Ta₂WGe₂ (P4/mbm, tetragonal), +3% biaxial strain in (001), no Poisson relaxation
functional: PET-OMAD-S (machine-learned potential)
energy relative to the unstrained structure: 39.45 meV atom⁻¹
mean in-plane stress σ∥ (positive = tensile): 12.32 GPa

LaNiBi (F-43m), (111) surface, ending in Bi over Ni, from the bulk band edges
functional: HSE06
CBM depth below vacuum: 4.4 eV

LiUBr₄ (C2/m, monoclinic)
functional: r²SCAN+rVV10
in-plane electron effective mass: 1.4 m_0
electron DOS effective mass: 1.8 m_0
effective density of states for electrons at T = 300 K: 6.3e+19 cm^-3
energy distance to the next-lowest conduction band with the same spin orientation: 0.45 eV
mh* (DOS): 22 m_0
effective density of states in the valence band at 300 K: 2.5e+21 cm^-3

YCr6S8 (R-3)
functional: r2SCAN
cell volume per atom: 18 A^3/atom

LaCrS3 (Pnma)
functional: r²SCAN shifted to the HSE06 gap
long-wavelength refractive index: 3.02
electronic part of the relative permittivity (εel): 9.12
n at 589 nm: 3.70
birefringence Δn at long wavelengths: 0.192
Δn at 589 nm: 0.380
photon energy hν at the 1 per micron onset of direct absorption: 1.70 eV

AgCuVSO3 (P1)
functional: PBEsol
remark: doubtful
c lattice constant: 5.589 angstrom

RbMgNaTe₂ (I-4m2, tetragonal)
functional: AM05
G_Hill: 6.02 GPa
polycrystalline Young's modulus (Hill): 15.88 GPa
elastic modulus C11: 34.29 GPa
elastic modulus C12: 7.47 GPa
elastic modulus C13: 6.54 GPa

Zn3BeSe4 (P-43m)
functional: r2SCAN
constant-volume temperature coefficient of the bandgap at 300 K: -0.38 meV/K
constant-volume zero-point band-gap renormalisation: -77 meV
constant-volume vibrational band-gap renormalisation at 300 K: -157 meV

Na₆BrCl₅ (C2/m, monoclinic)
functional: r²SCAN shifted to the HSE06 gap
photon energy hν at the 1 per micron onset of direct absorption: 6.20 eV
calculated absorption onset relative to the band gap: 0.03 eV
photon energy hν at the 10 per micron onset of direct absorption: 6.96 eV
coefficient of direct absorption for 589 nm light: 0.00 per μm
photovoltaic efficiency limit of a 0.5 μm film from direct optical transitions: 0.0 %

two-layer V₂O₅ slab
functional: r²SCAN+rVV10
remark: this method failed a lab check: normal stiffness
out-of-plane interlayer force constant per unit area: 130.5 GPa/nm

Ca3Sb2S4Te2 (R-3m), +1.5% biaxial strain in the (0001) plane
functional: SCAN+rVV10
calculated minimum direct energy gap: 0.997 eV

K₃Ge(OH)S₃·H₂O (P-1, triclinic)
functional: r2SCAN
conduction-band effective mass: 0.48 m_0

Y₂Au₄AlSi₃ (P-4m2, tetragonal)
functional: r2SCAN
average interband dielectric loss factor ε″ over the 800–2500 nm band: 25

NiMnTe3 (R-3)
functional: HSE06
calculated Eg: 0.0 eV

ZrPtAl₅ (P4/mmm, tetragonal)
functional: r2SCAN
DOS at EF with SOC: 0.30 per eV per atom
E_coh (SOC): 4.76 eV per atom

Ti₂Fe₂RhPdAl₂ (P-4m2, tetragonal)
functional: AM05
remark: doubtful
net magnetic moment μ: 0.0 Bohr magnetons per atom

K5Pu3O12 (P-62m)
functional: r2SCAN
bulk modulus: 50 GPa

Ti6Fe2Co3Ir (I4mm), -1.5% biaxial strain in the (110) plane
functional: PBEsol
net magnetic moment μ: 0.2 Bohr magnetons per atom

In2GeS4 (C2/m)
functional: r2SCAN
remark: has imaginary modes
largest imaginary phonon frequency: -82 cm^-1
maximum phonon frequency: 318 cm^-1
frequency of the uppermost LO branch as q → 0: 309 cm^-1

K2NbVS4 (P-6m2)
functional: RPA@r²SCAN
remark: doubtful: it includes the strain energy of another functional's geometry
E_form: -1.3 eV per atom

ScF3 (Pm-3m), Ce on Sc's site
functional: r²SCAN with HSE06 band edges
ε(+1/0) − Ev: 4.87 eV
Ec − ε(+1/0): 3.92 eV

Sc₂MnCuGe₄ (Amm2, orthorhombic)
functional: r2SCAN
D(E) averaged from about 0.2 eV below to about 0.2 eV above EF: 0.382 states/eV per atom
spin polarization near the Fermi level: -2.24 %
largest local magnetic moment (spin contribution): 2.583 Bohr magnetons

C₁₈H₂₆CuN₄O₈S₂ (P-1, triclinic)
functional: HSE06
calculated Eg (direct): 3.32 eV

Ia-3d Y3Al5O12(110) on R-3m CuAlO2(01-12)
functional: r²SCAN+rVV10
shortest nearest-neighbour distance across the interface: 1.79 angstrom

CaY₃Te₃I₂ (R3m, rhombohedral)
functional: r²SCAN+rVV10
cell volume per atom: 32 A^3/atom

Ca₂AuZn₃ (Cm, monoclinic)
functional: r2SCAN
net magnetic moment μ: 0.0 Bohr magnetons per atom

TiTaSnC (P-6m2, hexagonal)
functional: r2SCAN
interband contribution to ε2 at 0.5 eV: 49
interband contribution to ε2 at 0.75 eV: 48
interband contribution to ε2 at 1 eV: 38
interband contribution to ε2 at 1.25 eV: 21
interband contribution to ε2 at 1.5 eV: 17
interband contribution to ε2 at 2 eV: 14

Zr₂Ni₆Zn (C2/m, monoclinic)
functional: r2SCAN
elastic modulus c11: 305 GPa
elastic modulus c12: 130 GPa
elastic modulus c13: 116 GPa
elastic modulus c22: 304 GPa
elastic modulus c23: 117 GPa
elastic modulus c33: 316 GPa

Sr3Ge2As4 (P21/c)
functional: HSE06 with spin-orbit coupling where it matters, at 300 K
m*_DOS,e (HSE06): 1.78 m_0

FeRuSi2 (P4/mmm)
functional: r2SCAN
bulk modulus: 267 GPa

In₆PAs₅ (R3, rhombohedral), arsenic-site oxygen (O_As) (site 2 of 3), sublattice concentration 1/20
functional: PBEsol
remark: doubtful
total spin magnetic moment of the cell: 0.497 Bohr magnetons
largest local magnetic moment (spin contribution): 0.014 Bohr magnetons

YScN₂ (I4₁/amd, tetragonal), (001) surface, 7.0 Å thick
functional: HISS
calculated minimum direct energy gap: 1.897 eV